First-principles data

At the r2SCAN level, strontium magnesium bismuth hydride (SrMgBiH) [P4/nmm] shows an energy above the convex hull of 0.0 meV per atom, an atomisation energy per atom of 2.76 eV atom⁻¹, a crystal density of 5.52 g/cm3 and an E_form (SOC) of -0.709 eV atom⁻¹.
According to r²SCAN+rVV10, NiGeSe₃ [C2/m] has an energy above the convex hull of 49 meV per atom, an atomisation energy per atom of 3.70 eV atom⁻¹ and a crystal density of 5.26 g/cm3.